| Compound | Symmetry | System | Method | Compression modulus [GPa] |
|---|---|---|---|---|
| YVPt6 | P4/mmm, no. 123 | - | r²SCAN | 214 |
| YSiGe | I-4m2, no. 119 | periodic 1/1 multilayer | PET-OMat-S (machine-learned potential) | 73 |
| Mg8Au6Al | R-3 | - | r²SCAN | 78 |
| Sr2LiAl7 | P-4m2, no. 115 | - | GGA-PBEsol | 52 |
| Sr2Cu2VF12 | P-1 | - | r2SCAN+U | 56 |
| Ba3Er2O5Cl2 | I4/mmm, no. 139 | - | r²SCAN | 74 |
| BaSr2Pd9 | R-3m, no. 166 | - | r²SCAN | 101 |
| CsMgH2F | P4/mmm, no. 123 | - | GGA-PBEsol | 44 |
| Ti5C4O | Immm | - | MACE-MPA-0 (machine-learned potential) | 261 |
| Sc3MgO | Pm-3m | - | r²SCAN | 90 |
| Hf3Ni4Ge2Si2 | Immm, no. 71 | - | r²SCAN | 180 |
| ZnNb4S8 | P63mc | - | r²SCAN | 52 |
| TiNb15 | Pm-3m | - | r²SCAN | 168 |
| RbCuNb3Cl9 | P-1, no. 2 | - | r²SCAN | 25 |
| Mg2BeTe3 | Cc, no. 9 | - | GGA-PBEsol | 43 |
| Au3In2Sb2 | C2/m, no. 12 | - | r²SCAN | 75 |
| Sr2AgGe | P21/m | - | r²SCAN | 35 |
| Na3Y(CO3)3 | Ama2 | - | r2SCAN+rVV10 | 74 |
| MnCuGe | F-43m, no. 216 | - | r²SCAN | 103 |
| Bi2MnS4 | Fd-3m, no. 227 | - | r2SCAN+rVV10 | 64 |
| FeTi3O7 | P-1, no. 2 | - | r²SCAN | 199 |
| C3H5NO2SZn | P2_12_12_1, no. 19 | - | r2SCAN+rVV10 | 24 |
| CuYIn | P6_3/mmc, no. 194 | - | GGA-PBEsol | 80 |
| Sr2AgP | R-3m, no. 166 | - | PET-OMat-S (machine-learned potential) | 27 |